{"compound": "Co3Te2O10", "space_group": "C2/m", "method": "r2SCAN+U+rVV10", "ρ [g cm⁻³]": 6.62}
{"compound": "NaIrO₃ (sodium iridium oxide)", "space_group": "No. 63", "method": "r2SCAN", "ρ [g cm⁻³]": 7.84, "E_compound − E_competing phases [meV/atom]": -11, "cohesive energy (E_coh) [eV per atom]": 4.53, "N(E_F) [per eV per atom]": 0.47}
{"compound": "Y₂RuRhB₄ (yttrium ruthenium rhodium boride)", "space_group": "No. 11", "method": "PBE", "ρ [g cm⁻³]": 7.02, "E_compound − E_competing phases [meV/atom]": 30, "cohesive energy (E_coh) [eV per atom]": 6.39, "N(E_F) [per eV per atom]": 0.48}
{"compound": "GdAlSi₂ (gadolinium aluminum silicide)", "space_group": "No. 164", "method": "r2SCAN", "ρ [g cm⁻³]": 5.02, "E_compound − E_competing phases [meV/atom]": 7, "cohesive energy (E_coh) [eV per atom]": 4.73, "N(E_F) [per eV per atom]": 0.23}
{"compound": "NiIr4", "space_group": "I4/mmm", "method": "r2SCAN", "ρ [g cm⁻³]": 20.38, "E_compound − E_competing phases [meV/atom]": 28, "cohesive energy (E_coh) [eV per atom]": 6.61, "N(E_F) [per eV per atom]": 1.00}
{"compound": "Os6RhIr", "space_group": "P-6m2", "method": "r2SCAN", "ρ [g cm⁻³]": 21.34, "E_compound − E_competing phases [meV/atom]": 18, "cohesive energy (E_coh) [eV per atom]": 7.65, "N(E_F) [per eV per atom]": 0.65}
{"compound": "KBaCu2P2", "space_group": "P-3m1", "method": "r2SCAN", "ρ [g cm⁻³]": 4.41, "E_compound − E_competing phases [meV/atom]": 39, "cohesive energy (E_coh) [eV per atom]": 3.53, "N(E_F) [per eV per atom]": 0.22}
{"compound": "PrFe₄B₄ (praseodymium iron boride)", "space_group": "No. 86", "method": "PBE", "ρ [g cm⁻³]": 7.09, "E_compound − E_competing phases [meV/atom]": -47, "N(E_F) [per eV per atom]": 0.76}
{"compound": "Gd2Co6Ni9Rh2", "space_group": "R-3m", "method": "PBE", "ρ [g cm⁻³]": 9.33, "E_compound − E_competing phases [meV/atom]": 77, "cohesive energy (E_coh) [eV per atom]": 4.98, "N(E_F) [per eV per atom]": 1.07}
{"compound": "SrCa2WO6", "space_group": "R3", "method": "r2SCAN", "ρ [g cm⁻³]": 5.48, "E_compound − E_competing phases [meV/atom]": 31, "cohesive energy (E_coh) [eV per atom]": 6.13}
{"compound": "K₃SbTe₄", "space_group": "No. 217", "method": "r2SCAN", "ρ [g cm⁻³]": 3.96, "E_compound − E_competing phases [meV/atom]": 17, "cohesive energy (E_coh) [eV per atom]": 2.60}
{"compound": "HfTiCu intermetallic", "space_group": "No. 107", "method": "r2SCAN+rVV10", "ρ [g cm⁻³]": 9.63, "E_compound − E_competing phases [meV/atom]": 17, "cohesive energy (E_coh) [eV per atom]": 5.36, "N(E_F) [per eV per atom]": 0.49}
{"compound": "KNbSiO5", "space_group": "P-3m1", "method": "r2SCAN", "ρ [g cm⁻³]": 3.45, "E_compound − E_competing phases [meV/atom]": 47, "cohesive energy (E_coh) [eV per atom]": 6.11}
{"compound": "NaAg₃S₂ (sodium silver sulfide)", "space_group": "No. 227", "method": "r2SCAN+rVV10", "ρ [g cm⁻³]": 5.89, "E_compound − E_competing phases [meV/atom]": -14, "cohesive energy (E_coh) [eV per atom]": 3.24}
{"compound": "AlO₆RbSi₂", "space_group": "No. 20", "method": "r2SCAN", "ρ [g cm⁻³]": 2.83, "cohesive energy (E_coh) [eV per atom]": 6.10}
{"compound": "Sr₄CuO₅ (strontium copper oxide)", "space_group": "No. 11", "method": "r2SCAN", "ρ [g cm⁻³]": 5.08, "E_compound − E_competing phases [meV/atom]": 115, "cohesive energy (E_coh) [eV per atom]": 4.99}
{"compound": "ordered Mg₀.₅Cd₀.₅I₂", "space_group": "No. 166", "method": "vdW-DF3-opt2", "ρ [g cm⁻³]": 5.14, "E_compound − E_competing phases [meV/atom]": 2}
{"compound": "bismuth orthoborate (BiBO₃)", "space_group": "No. 167", "method": "optB86b-vdW", "ρ [g cm⁻³]": 6.77, "E_compound − E_competing phases [meV/atom]": 20}
{"compound": "Ba2PbHfO6", "space_group": "R-3", "method": "PBEsol", "ρ [g cm⁻³]": 8.43}
{"compound": "Ag₃O₇P₂", "space_group": "No. 35", "method": "r2SCAN", "ρ [g cm⁻³]": 4.42, "cohesive energy (E_coh) [eV per atom]": 4.39}
{"compound": "PtO2", "space_group": "Pnma", "method": "r2SCAN", "ρ [g cm⁻³]": 11.13, "E_compound − E_competing phases [meV/atom]": 24, "cohesive energy (E_coh) [eV per atom]": 4.39, "lab value": "PtO2 (P-3m1): density = 10.2 g/cm³"}
{"compound": "CrSbO3", "space_group": "Pnma", "method": "r2SCAN+U", "ρ [g cm⁻³]": 6.46, "E_compound − E_competing phases [meV/atom]": 198}
{"compound": "RbPaCl₆ (rubidium protactinium chloride)", "space_group": "No. 148", "method": "r2SCAN+rVV10", "ρ [g cm⁻³]": 3.73, "E_compound − E_competing phases [meV/atom]": -94, "cohesive energy (E_coh) [eV per atom]": 4.23}
{"compound": "tapiolite ferrous tantalate", "method": "r2SCAN+U", "ρ [g cm⁻³]": 8.15, "E_compound − E_competing phases [meV/atom]": -58, "lab value": "density = 7.9 g/cm³ (tapiolite)"}
{"compound": "Cr₃Re intermetallic", "space_group": "No. 223", "method": "PBE", "ρ [g cm⁻³]": 11.20, "E_compound − E_competing phases [meV/atom]": 53, "cohesive energy (E_coh) [eV per atom]": 5.00, "N(E_F) [per eV per atom]": 1.15}
{"compound": "HfIrSn intermetallic", "space_group": "No. 189", "method": "r2SCAN", "ρ [g cm⁻³]": 14.28, "E_compound − E_competing phases [meV/atom]": 43, "cohesive energy (E_coh) [eV per atom]": 6.33, "N(E_F) [per eV per atom]": 0.17}
{"compound": "Ba2ZrSe4", "space_group": "I4/mmm", "method": "r2SCAN+rVV10", "ρ [g cm⁻³]": 5.18, "E_compound − E_competing phases [meV/atom]": 47, "cohesive energy (E_coh) [eV per atom]": 5.08}
{"compound": "Cs₂AgReCl₆ (cesium silver rhenium chloride)", "space_group": "No. 225", "method": "r2SCAN", "ρ [g cm⁻³]": 4.68, "E_compound − E_competing phases [meV/atom]": 151, "cohesive energy (E_coh) [eV per atom]": 3.29}
{"compound": "Al(CN2)(NH2)", "space_group": "Ima2", "method": "PBE", "ρ [g cm⁻³]": 1.07, "cohesive energy (E_coh) [eV per atom]": 5.01}
{"compound": "NiV₃S₆ (nickel vanadium sulfide)", "space_group": "No. 15", "method": "r2SCAN", "ρ [g cm⁻³]": 4.02, "E_compound − E_competing phases [meV/atom]": 36, "cohesive energy (E_coh) [eV per atom]": 4.65, "N(E_F) [per eV per atom]": 0.47}
{"compound": "MoS₂Se₂", "space_group": "No. 148", "method": "r2SCAN", "ρ [g cm⁻³]": 4.34, "E_compound − E_competing phases [meV/atom]": 368, "cohesive energy (E_coh) [eV per atom]": 3.54, "N(E_F) [per eV per atom]": 0.26}
{"compound": "1T-CCl₂Sc₂", "space_group": "No. 164", "method": "r2SCAN+rVV10", "ρ [g cm⁻³]": 3.18, "E_compound − E_competing phases [meV/atom]": -59, "cohesive energy (E_coh) [eV per atom]": 5.63}